Simulation summary

- CuCl3 (space group P-1): r2SCAN+rVV10 principal EFG component V_zz at Cu -14.15 10²¹ V/m², copper quadrupole asymmetry parameter 0.06, zero-field ⁶³Cu NQR line frequency 37.66 MHz, C_Q(⁶³Cu) 75.27 MHz
- Rb₃CuS₂ (space group R3̄c): r2SCAN+rVV10 principal EFG component V_zz at Cu -11.18 10²¹ V/m², copper quadrupole asymmetry parameter 0.00, zero-field ⁶³Cu NQR line frequency 29.74 MHz, C_Q(⁶³Cu) 59.48 MHz